Simulation summary

| Formula | Space group | Method | Result |
|---|---|---|---|
| orthorhombic MgCuO2 | Cmmm | r²SCAN+U | E_above_hull 156 meV/atom; D(E<sub>F</sub>) 0.23 per eV per atom; γ<sub>band</sub> 2.20 mJ/(mol K²); ρ<sub>calc</sub> 4.77 g/cc |
| Ag<sub>2</sub>Nb<sub>3</sub>AsS<sub>6</sub> | Amm2 | DFT-r2SCAN | E_above_hull 62 meV/atom; atomisation energy per atom 4.68 eV/atom; D(E<sub>F</sub>) 0.58 per eV per atom; γ<sub>band</sub> 16.4 mJ/(mol K²); ρ<sub>calc</sub> 5.47 g/cc |
| Y<sub>3</sub>AlGe<sub>2</sub> | Pnma | DFT-r2SCAN | E_above_hull 86 meV/atom; atomisation energy per atom 4.76 eV/atom; D(E<sub>F</sub>) 0.45 per eV per atom; γ<sub>band</sub> 6.36 mJ/(mol K²); ρ<sub>calc</sub> 5.16 g/cc |
| La2WN3 | Immm | DFT-r2SCAN | E_above_hull 55 meV/atom; atomisation energy per atom 6.33 eV/atom; D(E<sub>F</sub>) 0.38 per eV per atom; γ<sub>band</sub> 5.34 mJ/(mol K²); ρ<sub>calc</sub> 8.77 g/cc; energy of formation including the spin-orbit interaction -1.292 eV/atom |
| Y<sub>4</sub>ZrCo<sub>5</sub> | P4/mmm | DFT-r2SCAN | E_above_hull 17 meV/atom; atomisation energy per atom 4.72 eV/atom; D(E<sub>F</sub>) 0.43 per eV per atom; γ<sub>band</sub> 10.0 mJ/(mol K²); ρ<sub>calc</sub> 6.56 g/cc |
| La<sub>2</sub>MnNi<sub>3</sub>Ge<sub>4</sub> | P-4m2 | DFT-r2SCAN | E_above_hull 21 meV/atom; atomisation energy per atom 4.74 eV/atom; D(E<sub>F</sub>) 0.51 per eV per atom; γ<sub>band</sub> 11.9 mJ/(mol K²); ρ<sub>calc</sub> 7.50 g/cc |
| TiRhIr<sub>4</sub> | Cmmm | DFT-r2SCAN | E_above_hull 57 meV/atom; atomisation energy per atom 6.91 eV/atom; D(E<sub>F</sub>) 0.87 per eV per atom; γ<sub>band</sub> 12.24 mJ/(mol K²); ρ<sub>calc</sub> 17.9 g/cc; energy of formation including the spin-orbit interaction -0.477 eV/atom |
| AgMnCr<sub>4</sub>S<sub>8</sub> | F-43m | DFT-r2SCAN | E_above_hull 0.0 meV/atom; atomisation energy per atom 4.07 eV/atom; D(E<sub>F</sub>) 0.34 per eV per atom; γ<sub>band</sub> 11.3 mJ/(mol K²); ρ<sub>calc</sub> 4.01 g/cc |
| Sr<sub>3</sub>Pd<sub>2</sub>Sb<sub>4</sub> | C2/m | r²SCAN+rVV10 | E_above_hull 36 meV/atom; atomisation energy per atom 3.82 eV/atom; D(E<sub>F</sub>) 0.35 per eV per atom; γ<sub>band</sub> 7.47 mJ/(mol K²); ρ<sub>calc</sub> 6.26 g/cc; energy of formation including the spin-orbit interaction -0.939 eV/atom |
| CaRh<sub>4</sub>Si<sub>3</sub> | P4/mmm | DFT-r2SCAN | E_above_hull 39 meV/atom; atomisation energy per atom 5.68 eV/atom; D(E<sub>F</sub>) 0.34 per eV per atom; γ<sub>band</sub> 6.32 mJ/(mol K²); ρ<sub>calc</sub> 7.07 g/cc |
| CaAu<sub>5</sub>Si<sub>2</sub> | Immm | DFT-r2SCAN | E_above_hull 38 meV/atom; atomisation energy per atom 3.89 eV/atom; D(E<sub>F</sub>) 0.29 per eV per atom; γ<sub>band</sub> 5.36 mJ/(mol K²); ρ<sub>calc</sub> 11.79 g/cc; energy of formation including the spin-orbit interaction -0.341 eV/atom |
| Ca<sub>4</sub>Cu<sub>3</sub>Ag | Pmm2 | DFT-r2SCAN | E_above_hull 13 meV/atom; atomisation energy per atom 3.01 eV/atom; D(E<sub>F</sub>) 0.53 per eV per atom; γ<sub>band</sub> 10.00 mJ/(mol K²); ρ<sub>calc</sub> 3.89 g/cc |
| Ba2RhIrSn4 | Amm2 | DFT-r2SCAN | E_above_hull 2 meV/atom; atomisation energy per atom 4.36 eV/atom; D(E<sub>F</sub>) 0.43 per eV per atom; γ<sub>band</sub> 8.16 mJ/(mol K²); ρ<sub>calc</sub> 8.08 g/cc; energy of formation including the spin-orbit interaction -0.647 eV/atom |
| PdGa5 | P21/m | DFT-r2SCAN | E_above_hull 33 meV/atom; atomisation energy per atom 3.25 eV/atom; D(E<sub>F</sub>) 0.21 per eV per atom; γ<sub>band</sub> 3.00 mJ/(mol K²); ρ<sub>calc</sub> 7.09 g/cc |
| Mn3Fe2 | R-3m | DFT-r2SCAN | E_above_hull 157 meV/atom; atomisation energy per atom 3.65 eV/atom; D(E<sub>F</sub>) 0.74 per eV per atom; γ<sub>band</sub> 8.70 mJ/(mol K²); ρ<sub>calc</sub> 6.80 g/cc |
| ZnGa<sub>15</sub> | P-6m2 | DFT-r2SCAN | E_above_hull 164 meV/atom; atomisation energy per atom 2.59 eV/atom; D(E<sub>F</sub>) 0.38 per eV per atom; γ<sub>band</sub> 14.2 mJ/(mol K²); ρ<sub>calc</sub> 6.24 g/cc |